Calculated properties

Compound & Space group & Functional & Result \\
\hline
Be$_2$GeLi$_4$Sn & P$\bar{4}$m2 & LDA & unit cell volume 102.7 Å³; number of formula units Z 1 \\
Ge$_2$Zn$_2$Zr & Cmcm & PBEsol & unit-cell volume 323.1 Å³; number of atoms in the cell 20 \\
TiMo & Imma & PET-MAD-S 1.6 (machine-learned potential) & volume of the conventional unit cell (8 atoms) 130.4 Å³; volume per atom 16.31 Å³ \\
AsPZn$_3$ & Cmme & r2SCAN & conventional cell volume 380.2 Å³; number of atoms in the cell 20; volume per atom 19.01 Å³ \\
AgLaSrTe$_3$ & Pnma & r2SCAN+rVV10 & unit cell volume 760.1 Å³; number of formula units Z 4 \\
Hf5Al & Cmmm & PBEsol & conventional cell volume 244.6 Å³; number of formula units Z 2 \\
Bi$_3$Sc$_4$Se & Cmmm & r2SCAN & volume of the conventional unit cell (16 atoms) 407.2 Å³ \\
TeTi & Pnma & PBEsol & unit cell volume 164.8 Å³; number of formula units Z 4 \\
Ag$_7$Ga$_6$Te$_{13}$ & C222$_1$ & r2SCAN & unit-cell volume 3195 Å³; number of formula units Z 4 \\
AgCuInY & F$\bar{4}$3m & PBEsol & volume of the unit cell 303.9 Å³; number of atoms in the cell 16 \\
Ba4FeCoO6 & C2/m & r2SCAN+rVV10 & volume of the conventional unit cell 403.8 Å³; number of atoms in the cell 24; volume per atom 16.82 Å³ \\
BaSrZr2SeS5 & Pmc21 & HSE06 & volume of the unit cell (20 atoms) 497.2 Å³ \\
InSc$_8$Zr$_4$ & C2/m & r2SCAN & volume of the conventional unit cell (Z = 2) 619.3 Å³ \\
Li4Re3O8 & R-3m & r2SCAN & volume of the unit cell (hexagonal axes, Z = 6) 897.3 Å³; volume per atom 9.970 Å³ \\
Mg$_2$MoSe$_3$ & P1 & r2SCAN+rVV10 & unit cell volume 733.0 Å³; number of atoms in the cell 36; volume per atom 20.36 Å³ \\
B$_3$Ba$_6$S$_{12}$Sb & P2$_1$/c & HSE06 & unit cell volume 2296 Å³; number of atoms in the cell 88 \\
Cr$_2$O$_5$P & C2/c & r2SCAN+U & unit cell volume 358.1 Å³; number of formula units Z 4 \\
AlCs$_6$Sb$_3$ & P6$_3$/mmc & r2SCAN+rVV10 & unit cell volume (20 atoms) 882.4 Å³ \\
rock-salt NZr & Fm$\bar{3}$m & LDA & unit cell volume (8 atoms) 91.79 Å³ \\
Al$_2$NP & Cm & PBEsol & unit-cell volume (Z = 4) 235.8 Å³ \\
CrF$_5$Mn & C2/c & r2SCAN+U & unit-cell volume 361.8 Å³; number of formula units Z 4; volume per atom 12.92 Å³ \\
Cl$_5$FPb$_2$ & I4mm & PBEsol & conventional cell volume (Z = 2) 549.4 Å³ \\
BiCa$_2$CdSb & Cmc2$_1$ & r2SCAN+D4 & unit-cell volume (Z = 4) 601.4 Å³ \\
Hf$_2$Pt$_3$Si$_4$ & P$\bar{3}$m1 & SCAN & unit cell volume 157.6 Å³; number of atoms in the cell 9 \\